Computed values

## quaternary Heusler VMnCoAl (space group F-43m)
DFT (PBE) results
cell volume V (Z = 4): 188.5 Å³

## SrCaZrTiO6 (space group Pmm2)
DFT (PBEsol) results
cell volume V: 130.8 Å³
number of formula units Z: 1
volume per atom: 13.08 Å³